DFT results

crystal & symmetry & theory & net magnetic moment [μB/atom] \\
\hline
NbWCo2 & P-3, trigonal & DFT-r2SCAN & 0.9 \\